Calculated properties

ordered PtSe1.5Te0.5 (space group P21/m), two-dimensional (2D) nanosheet, 2-layer-thick film by r²SCAN+D3(BJ) => energy of cleavage 0.53 J/m2
PoSbBr (space group P3m1), two-dimensional (2D) nanosheet, 4-layer-thick film by DFT-LDA => energy of cleavage 0.64 J/m2